Computed values

crystal  symmetry  system  functional  result
PSc2  Pnma  -  r²SCAN  magnetic moment 0.12 μB/atom
Co2Hf2Mn  Immm  -  r²SCAN  states at the Fermi level per eV per atom of its element (Hf 5d) 0.63; states at the Fermi level per eV per atom of its element (Mn 3d) 0.42; states at the Fermi level per eV per atom of its element (Co 3d) 0.56
Cl6Fe2Pd  C2/c  -  r²SCAN+U+rVV10  electrons per atom (filled shells, Fe 3d) 6.2; band centre from the valence band top (filled shells, Fe 3d) -3.85 eV; electrons per atom (filled shells, Pd 4d) 8.8; band centre from the valence band top (filled shells, Pd 4d) -1.67 eV; electrons per atom (filled shells, Cl 3p) 5.5; band centre from the valence band top (filled shells, Cl 3p) -3.03 eV
HfNa3Pm3S8  R-3m  -  r²SCAN+rVV10  electron effective mass 0.59 m_e
Ba3O9Pt2Zr  P6_3/mmc  -  r²SCAN  field gradient Vzz (Zr) 1.30 ×10²¹ V/m²; field gradient's asymmetry (Zr) 0.00; quadrupole coupling size (Zr) 5.51 MHz; highest NQR line (Zr) 1.65 MHz
Ba2MgSeO6  Fm-3m  -  QSGW  calculated band gap 3.99 eV
PbFCl-type BrCaF  -  -  r²SCAN+rVV10  quadrupole coupling size (Br) 47.5 MHz; highest NQR line (Br) 23.8 MHz; field gradient Vzz (F) 0.63 ×10²¹ V/m²; field gradient's asymmetry (F) 0.00
AlB4N5  R3m  -1% isotropic strain within the (0001) plane  r²SCAN  strain normal to the (0001) plane 0.206 %
Ru9Sb8Zn7  Fm-3m  -  r²SCAN  mean Bader basin volume (Ru) 17.4 Å³; mean Bader basin volume (Zn) 12.6 Å³; mean Bader basin volume (Sb) 22.1 Å³
hcp Xe  P6_3/mmc  -  r²SCAN shifted to the HSE06 gap+SOC  onset of direct absorption at 1 per μm 6.97 eV; calculated onset above band gap 0.01 eV; onset of direct absorption at 10 per μm 8.11 eV; direct absorption at 589 nm 0.00 per μm; efficiency of an ideal solar cell 0.5 μm thick by direct absorption 0.0 %
K2TaAlO6  Fm-3m  -4.5% uniaxial strain along [001]  WC  density of states within about 0.2 eV of the Fermi level 0.617 states/eV per atom
NaInSb  P-3m1  (01-11) surface  r²SCAN+rVV10  surface energy 0.37 J/m2
AsGeSe  Pnna  at T = 300 K  r²SCAN+rVV10  median speed (heat carriers along the best direction) 1.6 km/s; median lifetime (heat carriers along the best direction) 25 ps
RuB2 on CdSe(0001)  -  -  r²SCAN  interface energy 1.45 J/m²
cubic antiperovskite BiCa3N  -  -  r²SCAN  band gap's slope at 300 K (by vibrations at a fixed lattice) 0.04 meV/K; band gap's zero point shift (by vibrations at a fixed lattice) -38 meV; band gap's shift at 300 K (by vibrations at a fixed lattice) -22 meV
BiCa2MnO6  Cmc2_1  -  r²SCAN+U  electrons per atom (filled shells, Bi 6s) 1.7; band centre from the valence band top (filled shells, Bi 6s) -8.21 eV; electrons per atom (filled shells, Bi 6p) 1.4; band centre from the valence band top (filled shells, Bi 6p) -3.45 eV; electrons per atom (filled shells, Mn 3d) 4.8; band centre from the valence band top (filled shells, Mn 3d) -4.52 eV